Simulation summary

[r²SCAN] V4GaC2 (Cmcm, no. 63): density = 6.31 g/cm³, energy above competing phases = 51 meV/atom, cohesive energy = 5.78 eV/atom, states at Fermi level = 0.55 per eV per atom
[r²SCAN] Ti2NbSi (P42/n): shear modulus = 86 GPa, Young's modulus = 219 GPa